First-principles data

NaHoCl4 in P2/c by r2SCAN+rVV10 (remark: 4f moments left out) => magnetic moment 0.00 μB per formula unit
Gd3GaP3 in Pnma by PBE+U (remark: another spin order may be lower) => magnetic moment 21.85 μB per formula unit
NaGaTe2 in Pna2_1 by r2SCAN => magnetic moment 0.00 μB per formula unit
CaPdSi3 in I4mm by PBEsol => magnetic moment 0.00 μB per formula unit
Co5Cu in Pm by r2SCAN (remark: another spin order may be lower) => magnetic moment 8.80 μB per formula unit
LaOSe in I4/mmm by PBE => magnetic moment 0.00 μB per formula unit
Na2Se2 in P6_3/mmc by r2SCAN+rVV10 => magnetic moment 0.00 μB per formula unit
Ni2IO6 in C2 by r2SCAN+U => magnetic moment 0.00 μB per formula unit